Within r2SCAN with HSE06 band edges, a N-for-O substitution in strontium titanium oxide (SrTiO3) [P4mm, No. 99] (Wyckoff position 1b at (0.5, 0.5, 0.02)) (remark: further charges may be stable; By its imaginary polar vibration the perfect crystal would distort at 0 K, and these numbers are for the undistorted form) is found to have an emission FWHM at 300 K for electron capture in charge state 0 of 0.66 eV.